Simulation summary

According to r2SCAN+rVV10 shifted to the HSE06 gap, BiPaS4 (space group P2/m, No. 10) has a real part of the refractive index for E ∥ a at 589 nm of 2.57, an index of refraction for b-polarized light (589 nm) of 3.13 and a refractive index n_c at 589 nm of 3.25.
At the r2SCAN+rVV10 shifted to the HSE06 gap level, TbOI (space group P4/nmm, No. 129) shows a n(E ⊥ c) at 589 nm of 2.24 and a refractive index n_c at 589 nm of 2.10.
According to r2SCAN+rVV10 shifted to the HSE06 gap, MgAl2Te4 (space group I-42m, No. 121) has a n(E ⊥ c) at 589 nm of 2.80 and a refractive index n_c at 589 nm of 2.77.
According to r2SCAN+rVV10 shifted to the HSE06 gap, C26H10F2N4S2 (space group P-1, No. 2) has a refractive index at 589 nm at 47° to the c axis of 1.05, a refractive index at 589 nm in a direction 21° from the a axis of 1.01 and a principal refractive index at 589 nm (36° from b) of 2.18.